- CuMgAuO4 (Imma): r²SCAN+U unit cell volume (28 atoms) 372.7 Å³
- Zn4TaPN6 (Cm, No. 8): DFT (r2SCAN) unit cell volume 276.0 Å³, number of atoms in the cell 24
- SrPbCdO2Br2 (Cm, No. 8): HSEsol unit cell volume (14 atoms) 313.5 Å³
- L10 AuCu (P4/mmm, No. 123): DFT-PBE unit cell volume (Z = 1) 30.00 Å³